DFT results

When WCrB (Immm) is calculated with PBEsol, the cell volume is 128.1 Å³ and the number of atoms in the cell is 12.

We ran PBEsol on BeAlSiPN2 (Cc) and found that its unit-cell volume (Z = 4) is 271.6 Å³.

We ran PBEsol on orthorhombic La-Zn-Ga compound LaZn5Ga2 (Immm) and found that its volume of the conventional unit cell is 278.3 Å³ and its number of formula units Z is 2.

We ran SevenNet-l3i5 (machine-learned potential) on MAX-phase V2CGa and found that its volume of the conventional unit cell (Z = 2) is 96.03 Å³ and its volume per atom is 12.00 Å³.

We ran r2SCAN+rVV10 on trigonal Ta4C3Sb2 (P-3m1) and found that its unit cell volume is 140.9 Å³ and its number of atoms in the cell is 9.

When monoclinic barium phosphide Ba5P (C2/m) is calculated with r2SCAN, the unit cell volume (12 atoms) is 636.2 Å³.

When orthorhombic Hf-Nb-Al-In compound Hf4Nb4AlIn (Cmmm) is calculated with PET-OMat-S (machine-learned potential), the conventional cell volume (20 atoms) is 398.9 Å³ and the volume per atom is 19.94 Å³.

When LiCdPtSn (F-43m) is calculated with PET-MAD-S 1.6 (machine-learned potential), the unit cell volume is 276.7 Å³, the number of atoms in the cell is 16 and the volume per atom is 17.29 Å³.

We ran vdW-DF-cx on LiYPtSi (F-43m) and found that its unit cell volume (16 atoms) is 265.2 Å³ and its volume per atom is 16.58 Å³.

When NaSbF6 (Fm-3m) is calculated with r2SCAN, the volume of the conventional unit cell is 575.0 Å³, the number of atoms in the cell is 32 and the volume per atom is 17.97 Å³.

We ran r2SCAN on Sr2Cu2IrO5 (I4/mmm) and found that its volume of the unit cell is 1034 Å³, its number of atoms in the cell is 80 and its volume per atom is 12.92 Å³.

We ran HISS on monoclinic ordered Pt3Si1.5Ge0.5 (C2/m) and found that its unit cell volume is 300.1 Å³ and its number of atoms in the cell is 20.